Simulation summary

r2SCAN+rVV10 shifted to the HSE06 gap predicts that C₁₄H₉BrN₂ (space group P2₁, no. 4) has an absorption threshold for vertical transitions at α = 1 μm⁻¹ of 3.30 eV, a theoretical absorption onset energy minus bandgap of 0.05 eV, an absorption threshold for vertical transitions at α = 10 μm⁻¹ of 3.31 eV, a coefficient of direct absorption for 589 nm light of 0.00 per μm and a limiting efficiency of a 0.5-micrometre-thick solar cell based on the direct absorption spectrum of 2.2 %.

DFT (r2SCAN) predicts that RbIn(SeO₃)₂ (space group Pnma, no. 62) has a Rb rms displacement from equilibrium along a, ⟨u_a²⟩^(1/2), at 298 K of 0.129 angstrom, an rms vibrational amplitude of Rb in the b direction at 298 K of 0.145 angstrom, an rms displacement of Rb along c at 298 K of 0.149 angstrom, an In rms displacement from equilibrium along a, ⟨u_a²⟩^(1/2), at 298 K of 0.090 angstrom, an rms vibrational amplitude of In in the b direction at 298 K of 0.079 angstrom and an rms displacement of In along c at 298 K of 0.104 angstrom.